When D03-ordered triiron aluminide is calculated with OFR2, the magnetic moment per formula unit is 6.09 μB. When SrGa$_{2}$Br$_{6}$ (R3) is calculated with r2SCAN, the total spin moment is 0.00 μB/formula unit. When orthorhombic KGdF$_{4}$ is calculated with PBE+U, the magnetic moment is 7.00 μB/formula unit. When Mg3BeSe4 (I-42m) is calculated with HSE06, the net moment m per formula unit is 0.00 Bohr magnetons. When Bi2Mo2O7 (Fd-3m) is calculated with PBEsol, the net moment per formula unit is 4.00 μB. We ran r²SCAN+U on MgVO$_{3}$ (Pnma) and found that its net magnetic moment is 0.00 μB per formula unit. We ran r2SCAN on TlZn3GaO6 (R3m) and found that its total spin moment is 0.00 μB/formula unit. When Mg$_{2}$CoB$_{2}$O$_{6}$ (Pnnm) is calculated with PBE+U (remark: another spin order may be lower), the net moment m per formula unit is 3.00 Bohr magnetons. When MoFe$_{2}$Si$_{5}$ (P$\bar{4}$n2) is calculated with r2SCAN, the net moment is 0.00 μB/formula unit. We ran r²SCAN+rVV10 on AlTiS$_{3}$ (Fddd) and found that its magnetic moment is 0.00 μB per formula unit. When CaMn$_{2}$SbBi (P3m1) is calculated with PBE, the net moment m per formula unit is 0.01 Bohr magnetons. When Mn2ZrF8 (I-4) is calculated with r²SCAN+U, the total magnetic moment is 0.00 μB per formula unit. We ran r2SCAN on BaLa3(BO3)4 (R32) and found that its magnetic moment per formula unit is 1.0 μB. When HfZnGa2 (P4/mmm) is calculated with r2SCAN, the magnetic moment is 0.00 μB/formula unit. We ran PBE on Li7VAs4 (C2/c) and found that its total magnetic moment per formula unit is 0.00 μB. We ran r2SCAN on Sc2CrRh9 (P4/mmm) and found that its magnetic moment is 0.00 μB per formula unit.